## BeHF (I2₁2₁2₁)
HSE06 results
unit-cell volume: 131.9 Å³
number of formula units Z: 4

## Ag₃Cu₃Sn₂ (Pm)
PET-OMAD-S (machine-learned potential) results
unit-cell volume (8 atoms): 128.1 Å³

## BaZnIn6 (P4/mmm)
GGA-PBEsol results
unit-cell volume: 214.9 Å³
number of atoms in the cell: 8

## Cu₂ZnGeTe₃S (Cm)
HSE06 results
unit-cell volume (Z = 2): 401.8 Å³

## Fe₂P₃O₁₀ (P2₁/m)
PBE+U results
unit-cell volume (Z = 2): 360.3 Å³
volume per atom: 12.01 Å³

## ReSTe (P6₃mc)
PBE+D3(BJ) results
unit-cell volume (Z = 2): 118.1 Å³

## ordered Ga₀.₂Al₀.₈Sb (R3m)
PET-OMAD-S+D3(BJ) (machine-learned potential) results
unit-cell volume (hexagonal axes, 30 atoms): 841.9 Å³

## LaY₂GaO₆ (P2₁)
r²SCAN results
unit-cell volume (Z = 2): 287.4 Å³
volume per atom: 14.37 Å³

## CaAg2 (C2/m)
LDA results
unit-cell volume: 256.1 Å³
number of atoms in the cell: 12

## Sc₄Sb₂PS (P4/mmm)
r2SCAN+SOC results
unit-cell volume (Z = 1): 176.3 Å³
volume per atom: 22.04 Å³

## FrLuS₂ (R3̄m)
GGA-PBEsol results
unit-cell volume (hexagonal axes): 329.3 Å³
number of atoms in the cell: 12
volume per atom: 27.45 Å³

## Mg₂BeHgZn₂Te₆ (C2)
r²SCAN results
unit-cell volume: 723.7 Å³
number of atoms in the cell: 24
volume per atom: 30.16 Å³

## ZrNbSn (I4/mmm)
GGA-PBEsol results
unit-cell volume (Z = 4): 248.0 Å³

## Sc₂ZrRu₃Si₃ (Amm2)
r²SCAN results
unit-cell volume: 279.8 Å³
number of atoms in the cell: 18
volume per atom: 15.55 Å³

## Cs₂PtHg (P3̄m1)
r²SCAN results
unit-cell volume: 163.6 Å³
number of atoms in the cell: 4

## K₂Y₄Cu₄Se₉ (C2/m)
r²SCAN results
unit-cell volume: 908.6 Å³
number of atoms in the cell: 38